ScTiN (P3m1) by PET-OMAD-S (machine-learned potential) => unit cell volume (3 atoms) 40.98 Å³
orthorhombic AlCuTa (No. 74) by EAM (force field) (remark: doubtful: it relaxed to a cell whose proportions differ from the given one's by over 8%) => unit cell volume 182.6 Å³, number of atoms in the cell 12
orthorhombic MoNb3Se8 (No. 25) by rev-vdW-DF2 => unit cell volume (12 atoms) 258.9 Å³
rhombohedral ordered HgSe0.4Te0.6 (No. 160) by Stillinger-Weber (force field) => volume of the unit cell (hexagonal axes) 941.9 Å³, number of atoms in the cell 30, volume per atom 31.40 Å³
tetragonal AgGeNiSr (No. 129) by PBEsol => unit-cell volume 169.2 Å³, number of formula units Z 2, volume per atom 21.15 Å³
rhombohedral CoGeNiSi3 (No. 160) by PET-OMat-S (machine-learned potential) => volume of the conventional unit cell (hexagonal axes) 244.4 Å³, number of formula units Z 3, volume per atom 13.58 Å³
rhombohedral AlInO6Zn3 (No. 160) by r2SCAN => conventional cell volume (hexagonal axes, Z = 3) 377.2 Å³
orthorhombic Al5CoMn (No. 63) by r2SCAN => volume of the unit cell 785.7 Å³, number of atoms in the cell 56
wurtzite BeO by PBEsol => volume of the conventional unit cell 27.56 Å³, number of atoms in the cell 4
SbVO4 (I41/a) by SCAN => unit cell volume 285.3 Å³, number of atoms in the cell 24
trigonal Be2CrLiO4 (No. 156) by r2SCAN+U => unit cell volume (8 atoms) 64.72 Å³
orthorhombic Pb5Se2Te3 (No. 71) by PBEsol => unit cell volume 628.1 Å³, number of formula units Z 2, volume per atom 31.41 Å³